Simulation summary

According to r2SCAN with HSE06 band edges, a vacancy on the O sublattice (v_O) in brannerite-type zinc metavanadate (site 4i at 0.31 0 0.43, in the growth that favours it most) (remark: further charges may be stable) has a formation energy in the +2 charge state with the Fermi level at the valence band maximum of -3.60 eV and a formation energy in the +1 charge state with the Fermi level at the valence band maximum of -1.39 eV.

At the r2SCAN+rVV10 level, the In5P3S3 (13-3) surface (Cm) shows a γ_surf of 0.80 J/m².

According to r2SCAN, LaFeCo3B (P6/mmm) has a net spin moment of 0.83 Bohr magnetons per atom.

According to r2SCAN+D3(BJ), the TiCu3 (100) surface (Pmmn) (6.4 Å film) has a γ_surf of 2.47 J/m².

At the r2SCAN+rVV10 level, Y2MoTe3O12 (Pnma) shows a computed band gap Eg of 3.18 eV.

According to r2SCAN, Mg3Pd2Zn7 (R-3m) has a C11 of 142 GPa, a C12 of 61.9 GPa, a C13 of 52.6 GPa, a C33 of 162 GPa, a C44 of 42.0 GPa and a C14 of 4.0 GPa.

According to r2SCAN, UNp2O6 (Immm) has an E_coh of 7.16 eV per atom, a ρ_calc of 11.13 g/cm³ and a spin-orbit-corrected formation energy per atom of -3.689 eV per atom.

According to r2SCAN+rVV10, Ho(C2O4)F·4H2O (C2/c) has a ρ_calc of 2.76 g/cm³.